1. beta-anhydrous magnesium sulfate (1 1 0) surface, O-terminated, with O beneath: r2SCAN filled surface-state level above E_v 0.75 eV, unoccupied surface-state depth (E_c − E_ss) 0.37 eV, average surface stress (f_xx + f_yy)/2 (positive in tension) 0.6 N/m
2. GaSi₂₃ [Pm-3n, no. 223]: r2SCAN atomic volume 22 Å³/atom